Calculated properties

Crystal; Symmetry; Theory; Result
Ca4SmO(BO3)3; Cm; DFT (r2SCAN); "volume of the unit cell 453.2 Å³; number of formula units Z 2; volume per atom 12.59 Å³"
WV5N3; #156; DFT-PBEsol; "conventional cell volume 95.06 Å³; number of atoms in the cell 9; volume per atom 10.56 Å³"